DFT results

Crystal & Space group & Functional & Result \\
\hline
tetragonal Ti$_2$N$_2$S & I4/mmm, #139 & AM05 & conventional cell volume 164.3 Å³; number of atoms in the cell 10 \\
orthorhombic MnGa$_2$TeO$_8$ & Cmmm, #65 & r2SCAN+U & conventional cell volume (Z = 2) 245.0 Å³; volume per atom 10.21 Å³ \\
cubic Ca$_3$AsSb & Pm-3m, #221 & rSCAN & conventional cell volume (5 atoms) 164.3 Å³ \\
trigonal MgGeZnO$_3$ & P3m1, #156 & DFT (PBEsol) & conventional cell volume (12 atoms) 157.0 Å³ \\